Calculated properties

We ran DFT (r2SCAN) on tetragonal Ga5 Ru1 U1 (P4/mmm, #123) (remark: not the ground state; doubtful) and found that its highest spin magnetic moment among all atomic sites is 2.049 μB.

When monoclinic Cr1 La2 Mo1 O8 (C2, #5) (+2% uniaxial strain along [001]) is calculated with AM05, the highest spin magnetic moment among all atomic sites is 1.633 μB.